## HfCuGeAs [P4/nmm, tetragonal]
r2SCAN results
remark: metallic, and in good metals electrons carry most of the heat
ratio of bulk to shear moduli (K/G): 1.73
vl: 4.82 km s⁻¹
transverse sound velocity: 2.75 km s⁻¹
mean acoustic wave velocity: 3.06 km s⁻¹
Debye temperature θD: 359 K
minimum lattice thermal conductivity: 0.89 W/m-K

## LaScRu [P4/nmm]
r2SCAN results
unscreened plasma energy of the conduction electrons: 2.88 eV
lowest of the three principal unscreened plasma energies: 2.58 eV
energy of the lowest plasmon mode: 9.85 eV
opaque-surface solar absorptance α_sol: 47 %
luminous transmittance of a 10 nm thick film: 21 %
hyperbolic window width: 0.00 eV

## CaSnO3 [C2/m, monoclinic]
rVV10 results
minimum optical phonon frequency ω_min at the Γ point (imaginary modes negative): 50.71 cm^-1

## wolframite-type InVO4, at 3 GPa
HSE06+BSE results
EB of the lowest-lying direct exciton: 0.415 eV
EX (lowest bright state): 2.658 eV
refractive index at λ = 589 nm from the Bethe–Salpeter equation: 2.642

## ZnCr2O7 [P21, monoclinic]
r2SCAN results
remark: signs depend on the cell's orientation
frequency-doubling coefficient d22: -3.08 pm/V
frequency-doubling coefficient d16: -0.58 pm/V
frequency-doubling coefficient d23: 0.42 pm/V
frequency-doubling coefficient d14: -0.25 pm/V

## La3Ag4Si2 [C2/m], (40-1) surface, ending in Ag over AgSi
r2SCAN results
work function Φ: 3.04 eV

## ordered In0.2Al0.8P [Imm2, orthorhombic], +4.5% shear strain between [100] and [001]
HSE06 results
computed direct gap Eg,dir: 2.099 eV

## RaIn2F8 [C2/m, monoclinic]
r2SCAN results
In 5s PDOS per atom integrated over occupied states: 0.5
centre of gravity of the occupied In 5s states with respect to the top of the valence band: -4.47 eV
In 5p PDOS per atom integrated over occupied states: 0.5
centre of gravity of the occupied In 5p states with respect to the top of the valence band: -2.91 eV
F 2p PDOS per atom integrated over occupied states: 5.7
centre of gravity of the occupied F 2p states with respect to the top of the valence band: -1.67 eV

## KBaGaF6 [P312]
r2SCAN results
Eg (r2SCAN, no SOC): 6.79 eV

## CuAlTe2(001)/cubic CuI(100) heterojunction, lattice match 2
r²SCAN+rVV10 with HSE06 band edges results
remark: not checked against measurements
valence band discontinuity ΔEv (positive if higher in the film): 0.01 eV
conduction band discontinuity ΔEc (positive if higher in the film): -0.44 eV

## Rb2SnBrCl3I2 [Fmm2]
HSE06 results
formation enthalpy: -1.36 eV atom⁻¹

## ZrNi4Sn [F-43m, cubic]
r2SCAN results
V/N: 13.5 Å³ per atom

## amorphous O60Sc40, nitrogen dopant on an oxygen site
HSE06 results
remark: this method missed its lab check; a learned potential made the glass
trap level σ over sites (vertical transition 0 → +1, energies from Ev): 0.26 eV
trap level σ over sites (vertical transition 0 → -1, energies from Ev): 0.23 eV
trap level σ over sites (vertical transition -1 → 0, energies from Ev): 0.15 eV

## NaYZrS4 [P2/m, monoclinic]
r2SCAN results
energy above the ground-state hull: 45 meV/atom
cohesive energy per atom: 5.19 eV atom⁻¹
ρ: 3.25 g/cm³

## KAlOS [Cmce, orthorhombic]
derived from HSE06, and from the study of self-trapping (r²SCAN, with the carrier's self-interaction removed), with any spin-orbit correction results
computed bandgap with any SOC correction, minus the depth of the hole polaron level: 3.31 eV

## CH6N2 [P21/c, monoclinic]
r²SCAN+rVV10 results
energy above the ground-state hull: 218 meV/atom
cohesive energy per atom: 3.59 eV atom⁻¹
ρ: 1.15 g/cm³